Simulation summary

Compound & Space group & Method & Result \\
\hline
Ca2AgGaN & P21/m & DFT-PBEsol & unit cell volume (Z = 2) 191.0 Å³ \\
GeSnTe$_4$ & P$\bar{4}$2c, tetragonal & PET-MAD-S 1.6 (machine-learned potential) & cell volume 439.5 Å³; number of formula units Z 2 \\
Cd$_2$MgTe$_3$ & I$\bar{4}$m2, tetragonal & DFT-PBE & unit cell volume (Z = 2) 427.8 Å³ \\
AgCl$_6$MgY & P312, trigonal & r²SCAN+rVV10 & unit cell volume 224.4 Å³; number of atoms in the cell 9 \\